Computed values

According to r²SCAN, CdLaLuSiO6 in No. 146 has a unit cell volume (hexagonal axes, 30 atoms) of 358.0 Å³.
According to TM, intermetallic ScZrRhCu in No. 216 has a conventional cell volume (16 atoms) of 272.0 Å³.
According to r²SCAN+rVV10, intermetallic Ti4MoCo3 in No. 123 has a unit-cell volume of 107.9 Å³ and a number of formula units Z of 1.
According to GGA-PBEsol, NdCd in Pm-3m has a unit cell volume (Z = 1) of 54.14 Å³ and a volume per atom of 27.07 Å³.
At the MACE-MPA-0 (machine-learned potential) level, tantalum palladium antimonide (Ta6PdSb) in No. 200 shows a unit cell volume of 141.6 Å³, a number of formula units Z of 1 and a volume per atom of 17.70 Å³.
At the SOGGA level, CuTl3Sb2Te2 in No. 115 shows a volume of the conventional unit cell of 265.1 Å³ and a number of atoms in the cell of 8.
At the LDA level, beta-Li3PO4 in No. 31 shows a conventional cell volume (16 atoms) of 147.5 Å³.
At the r²SCAN+U level, Na5MnO4 in Pmn21 shows a volume of the unit cell of 267.4 Å³ and a number of atoms in the cell of 20.
According to GGA-PBE, NbOs2 in Fd-3m has a unit-cell volume (Z = 8) of 388.0 Å³ and a volume per atom of 16.17 Å³.
According to PET-OMat-S (machine-learned potential), cerium nickel aluminum silicide (Ce2Ni2Al3Si5) in No. 8 has a conventional cell volume of 395.7 Å³ and a number of formula units Z of 2.
According to PET-MAD-S 1.6 (machine-learned potential), Ga2Se2S3 in No. 8 has a unit cell volume of 324.6 Å³ and a number of formula units Z of 2.
According to r²SCAN, intermetallic RuSn in No. 198 has a volume of the unit cell of 137.1 Å³ and a number of formula units Z of 4.
According to r²SCAN, Ta2Be in I4/mcm has a unit cell volume of 177.0 Å³ and a number of atoms in the cell of 12.
At the HSE06 level, CdZn4STe4 in No. 44 shows a volume of the unit cell of 563.4 Å³, a number of formula units Z of 2 and a volume per atom of 28.17 Å³.
According to r²SCAN+rVV10+SOC, magnesium lead tin selenide (MgPb2Sn2Se5) in No. 44 has a unit cell volume (20 atoms) of 529.8 Å³ and a volume per atom of 26.49 Å³.
According to SevenNet-0 (machine-learned potential), Zn2GePbP4 in No. 82 has a unit cell volume of 366.7 Å³ and a number of formula units Z of 2.
At the LDA level, manganese rhodium nitride (Mn3RhN) in No. 221 shows a unit cell volume of 49.76 Å³ and a number of formula units Z of 1.
According to PET-OMat-S (machine-learned potential), fcc In has a volume of the unit cell (4 atoms) of 110.1 Å³.
According to r²SCAN, lanthanum scandium oxide (LaScO3) in No. 74 has a volume of the conventional unit cell of 266.2 Å³ and a number of atoms in the cell of 20.
At the r²SCAN level, magnesium platinum arsenide (MgPtAs) in No. 216 shows a unit-cell volume (Z = 4) of 222.5 Å³.
At the vdW-DF2 level, intermetallic MgPt4Pd4 in No. 139 shows a unit cell volume (Z = 2) of 306.4 Å³.
At the r²SCAN level, dysprosium magnesium sulfide (Dy2MgS4) in No. 12 shows a unit cell volume (Z = 4) of 607.3 Å³.
At the r²SCAN level, SrRhF7 in P21 shows a unit-cell volume of 274.9 Å³ and a number of atoms in the cell of 18.
According to r²SCAN, D024 ZrPt3 has a cell volume V (16 atoms) of 260.5 Å³.
According to GGA-PBEsol, Cs2Be2Br3Cl3 in P1 has a cell volume of 309.6 Å³ and a number of formula units Z of 1.
According to LDA, intermetallic MgHfRhGa in No. 216 has a unit cell volume of 256.8 Å³ and a number of atoms in the cell of 16.
According to MACE-MPA-0 (machine-learned potential), antiperovskite La3AlN in No. 221 has a unit cell volume (5 atoms) of 129.5 Å³.
According to SevenNet-l3i5 (machine-learned potential), tin oxide (SnO2) in No. 227 has a cell volume of 715.4 Å³ and a number of formula units Z of 8.
According to r²SCAN, monoclinic TmNbO4 has a unit cell volume of 284.4 Å³ and a number of formula units Z of 4.
According to r²SCAN, strontium titanium fluoride (SrTiF6) in No. 87 has a unit cell volume (Z = 2) of 309.0 Å³.
According to r²SCAN, Y5SeS5 in C2/m has a unit cell volume (Z = 2) of 515.9 Å³.
According to GGA-PBEsol, zirconium niobium aluminum carbide (ZrNb3Al2C2) in No. 156 has a cell volume V of 119.0 Å³, a number of formula units Z of 1 and a volume per atom of 14.87 Å³.